Computed values

Crystal & Space group & Case & Theory & Electronic heat capacity coefficient γ [mJ/(mol K²)] \\
\hline
Sr2CuZnO4 & P4/mmm & - & PBEsol+DMFT & 13.520 \\
WV$_{2}$S$_{2}$Se$_{4}$ & Cm, No. 8 & - & PBEsol+DMFT & 13.059 \\
D022 VPt3 & I4/mmm & -2% uniaxial strain along [001] & PBEsol+DMFT & 15.240 \\
V$_{6}$Co$_{5}$Ir & Immm, No. 71 & - & PBEsol+DMFT & 153.0 \\
MgTaNi$_{2}$ & P4/mmm, No. 123 & - & PBEsol+DMFT & 4.916 \\
VSn$_{2}$S$_{6}$ & R-3, No. 148 & sheet, 2 layers & PBEsol+DMFT & 10.062 \\
Hf4Ir4Co2Ni2AlGa3 & Fmm2 & - & PBEsol+DMFT & 51.42 \\
Co$_{6}$Cu$_{2}$AgAl$_{6}$ & Fmmm, No. 69 & - & PBEsol+DMFT & 98.80 \\
DyRu₂Pb₂ & I4/mmm, No. 139 & - & PBEsol+DMFT & 6.660 \\
Co4Ni3Cu & P2/m & on the lattice of Co4Ni3Ag & PBEsol+DMFT & 197.12 \\
Ta$_{3}$Mn$_{8}$Cd & P3m1, No. 156 & - & PBEsol+DMFT & 43.01 \\
WIr & - & (110) film, about 8 Å thick ({100} on the underlying cubic axes), with Co for the outermost Ir & PBEsol+DMFT & 8.716 \\